Zr6PtC4 (Cmcm) by r²SCAN => plasma frequency ω_p 2.86 eV, Fermi velocity v_F (rms) 3.98 ×10⁵ m/s, ρλ 26.2 ×10⁻¹⁶ Ω m², lowest Drude plasma frequency 1.65 eV, plasma frequency along the direction where it is highest 3.86 eV, best-axis ρλ 15.0 ×10⁻¹⁶ Ω m²
La₂AuTe₄ (P2₁/m) by r²SCAN+rVV10 => plasma frequency ω_p 3.02 eV, Fermi velocity v_F (rms) 9.59 ×10⁵ m/s, ρλ 55.8 ×10⁻¹⁶ Ω m², lowest Drude plasma frequency 0.74 eV, plasma frequency along the direction where it is highest 5.09 eV, best-axis ρλ 21.2 ×10⁻¹⁶ Ω m²
Sc4Pd15Sn (P4/mmm) by r²SCAN => plasma frequency ω_p 3.58 eV, Fermi velocity v_F (rms) 3.82 ×10⁵ m/s, ρλ 17.5 ×10⁻¹⁶ Ω m², lowest Drude plasma frequency 2.90 eV, plasma frequency along the direction where it is highest 3.87 eV, best-axis ρλ 15.7 ×10⁻¹⁶ Ω m²
SrAu2Si2 (P4/nmm) by r²SCAN => plasma frequency ω_p 5.31 eV, Fermi velocity v_F (rms) 7.88 ×10⁵ m/s, ρλ 14.3 ×10⁻¹⁶ Ω m², lowest Drude plasma frequency 4.32 eV, plasma frequency along the direction where it is highest 5.75 eV, best-axis ρλ 12.4 ×10⁻¹⁶ Ω m²
ZrNiSb (Pnma) by r²SCAN => plasma frequency ω_p 2.80 eV, Fermi velocity v_F (rms) 3.36 ×10⁵ m/s, ρλ 21.7 ×10⁻¹⁶ Ω m², lowest Drude plasma frequency 2.33 eV, plasma frequency along the direction where it is highest 3.39 eV, best-axis ρλ 15.6 ×10⁻¹⁶ Ω m²
BaNdMn₂O₆ (P4/mmm) by r²SCAN+U => plasma frequency ω_p 3.55 eV, Fermi velocity v_F (rms) 7.80 ×10⁵ m/s, ρλ 30.5 ×10⁻¹⁶ Ω m², lowest Drude plasma frequency 3.52 eV, plasma frequency along the direction where it is highest 3.60 eV, best-axis ρλ 30.3 ×10⁻¹⁶ Ω m²
Ca₃Pd₅Al₂ (P4/mbm) by r²SCAN => plasma frequency ω_p 5.25 eV, Fermi velocity v_F (rms) 6.97 ×10⁵ m/s, ρλ 13.3 ×10⁻¹⁶ Ω m², lowest Drude plasma frequency 4.32 eV, plasma frequency along the direction where it is highest 6.72 eV, best-axis ρλ 9.27 ×10⁻¹⁶ Ω m²
Ca6Mg2Rh (Fm-3m) by r²SCAN => plasma frequency ω_p 3.46 eV, Fermi velocity v_F (rms) 4.91 ×10⁵ m/s, ρλ 21.5 ×10⁻¹⁶ Ω m²
Sc₂Ni₆Al (P3̄m1) by r²SCAN => plasma frequency ω_p 3.68 eV, Fermi velocity v_F (rms) 3.57 ×10⁵ m/s, ρλ 13.8 ×10⁻¹⁶ Ω m², lowest Drude plasma frequency 2.97 eV, plasma frequency along the direction where it is highest 4.79 eV, best-axis ρλ 9.19 ×10⁻¹⁶ Ω m²
Ca₂Au₃ZnSn₄ (P4̄m2) by r²SCAN => plasma frequency ω_p 4.36 eV, Fermi velocity v_F (rms) 7.75 ×10⁵ m/s, ρλ 21.5 ×10⁻¹⁶ Ω m², lowest Drude plasma frequency 2.96 eV, plasma frequency along the direction where it is highest 4.91 eV, best-axis ρλ 17.6 ×10⁻¹⁶ Ω m²
CaHfZrIr₂ (I4̄m2) by r²SCAN => plasma frequency ω_p 3.69 eV, Fermi velocity v_F (rms) 4.14 ×10⁵ m/s, ρλ 16.5 ×10⁻¹⁶ Ω m², lowest Drude plasma frequency 3.23 eV, plasma frequency along the direction where it is highest 4.46 eV, best-axis ρλ 12.1 ×10⁻¹⁶ Ω m²
Sc2CuAgSn2 (P3m1) by r²SCAN => plasma frequency ω_p 1.87 eV, Fermi velocity v_F (rms) 4.17 ×10⁵ m/s, ρλ 63.9 ×10⁻¹⁶ Ω m², lowest Drude plasma frequency 1.31 eV, plasma frequency along the direction where it is highest 2.10 eV, best-axis ρλ 52.4 ×10⁻¹⁶ Ω m²
Ba₈CuIn₂ (C2/m) by r²SCAN => plasma frequency ω_p 1.22 eV, Fermi velocity v_F (rms) 1.96 ×10⁵ m/s, ρλ 67.6 ×10⁻¹⁶ Ω m², lowest Drude plasma frequency 0.83 eV, plasma frequency along the direction where it is highest 1.64 eV, best-axis ρλ 40.9 ×10⁻¹⁶ Ω m²
La₄Cu₃Si (Pmm2) by r²SCAN => plasma frequency ω_p 1.94 eV, Fermi velocity v_F (rms) 2.08 ×10⁵ m/s, ρλ 31.1 ×10⁻¹⁶ Ω m², lowest Drude plasma frequency 0.70 eV, plasma frequency along the direction where it is highest 2.44 eV, best-axis ρλ 20.7 ×10⁻¹⁶ Ω m²
Ag₃SiTe₄ (I4̄2m) by r²SCAN+rVV10 => plasma frequency ω_p 2.49 eV, Fermi velocity v_F (rms) 3.02 ×10⁵ m/s, ρλ 26.4 ×10⁻¹⁶ Ω m², lowest Drude plasma frequency 2.42 eV, plasma frequency along the direction where it is highest 2.53 eV, best-axis ρλ 24.2 ×10⁻¹⁶ Ω m²
SrCa3Pt (Cmmm) by r²SCAN => plasma frequency ω_p 2.28 eV, Fermi velocity v_F (rms) 3.30 ×10⁵ m/s, ρλ 33.6 ×10⁻¹⁶ Ω m², lowest Drude plasma frequency 2.15 eV, plasma frequency along the direction where it is highest 2.42 eV, best-axis ρλ 30.8 ×10⁻¹⁶ Ω m²